DFT results

1. RbYSeTe (R3m): TASK calculated direct band gap 3.490 eV
2. Sr2Pd3AuBi4 (P-4m2): r²SCAN+rVV10 spectral extent of optical hyperbolicity 0.00 eV, mean ε2 over 800–2500 nm (interband only, no Drude term) 36